Simulation summary

PBE+D3(BJ) gives YSbI6 (#146) a unit cell volume (hexagonal axes, 24 atoms) of 982.3 Å³.

LAK predicts that Ru3Pt5Al8 (#221) has a unit cell volume (Z = 1) of 224.6 Å³ and a volume per atom of 14.04 Å³.